Simulation summary

CuGe2La3 in Pnma
functional: r2SCAN, from the Fermi surface
mean plasma frequency: 1.41 eV

Li5Si4Zn4 in R3m
functional: r2SCAN+rVV10, from the Fermi surface
mean plasma frequency: 3.38 eV

FeNbP in Pnma
functional: r2SCAN, from the Fermi surface
mean plasma frequency: 1.81 eV

Ir2Y3 in R-3
functional: r2SCAN, from the Fermi surface
mean plasma frequency: 2.06 eV

Ge2PtY in Immm
functional: r2SCAN, from the Fermi surface
mean plasma frequency: 3.41 eV

B20 AlPt in P2_13
functional: r2SCAN, from the Fermi surface
mean plasma frequency: 2.91 eV

C2ISr2 in C2/c
functional: r2SCAN, from the Fermi surface
mean plasma frequency: 2.30 eV

Ga26N25Na8 in P3m1
functional: r2SCAN, from the Fermi surface
mean plasma frequency: 2.43 eV

Au2Cd5Ti2 in I4/mmm
functional: PBE, from the Fermi surface
mean plasma frequency: 5.05 eV

YMgTl in P-62m
functional: r2SCAN+rVV10, from the Fermi surface
mean plasma frequency: 1.44 eV

O3SrW in Pm-3m
functional: PBEsol, from the Fermi surface
mean plasma frequency: 6.03 eV

LaIr2B2 in Fddd
functional: r2SCAN+rVV10, from the Fermi surface
mean plasma frequency: 3.70 eV

Br2Si3Th3 in C2/m
functional: r2SCAN+rVV10, from the Fermi surface
mean plasma frequency: 2.31 eV

AgAuMn3 in P4/nmm
functional: r2SCAN, from the Fermi surface
mean plasma frequency: 4.20 eV

BaSi3 in P2_1/m
functional: r2SCAN+rVV10, from the Fermi surface
mean plasma frequency: 3.23 eV

Heusler InMnPd2
functional: r2SCAN, from the Fermi surface
mean plasma frequency: 7.35 eV

ordered Hf0.5Ti0.5Re in Fm-3m
functional: PBE, from the Fermi surface
mean plasma frequency: 7.31 eV

SrCaCu2O4 in Amm2
functional: r2SCAN, from the Fermi surface
mean plasma frequency: 3.21 eV

MoTe2 in Pmn21
functional: r2SCAN+rVV10, from the Fermi surface
mean plasma frequency: 1.04 eV

antiperovskite Fe3NRh
functional: r2SCAN, from the Fermi surface
mean plasma frequency: 3.35 eV

Ni2Y3 in R-3
functional: r2SCAN, from the Fermi surface
mean plasma frequency: 1.69 eV

Al8CuPt3 in I4/mmm
functional: r2SCAN, from the Fermi surface
mean plasma frequency: 7.03 eV